First-principles data

- cubic Ru6Ca4O19 (I23, cubic): DFT (r2SCAN) shear modulus G 37.4 GPa, modulus of elasticity in tension 100 GPa, ν 0.34, density ρ 4.76 g cm⁻³, bulk modulus B 106 GPa, Ranganathan–Ostoja-Starzewski anisotropy index 2.2
- tetragonal Pd8Ir (I4/mmm, tetragonal): DFT (r2SCAN) shear modulus G 68.4 GPa, modulus of elasticity in tension 184 GPa, ν 0.34, density ρ 12.9 g cm⁻³, bulk modulus B 196 GPa, Ranganathan–Ostoja-Starzewski anisotropy index 0.81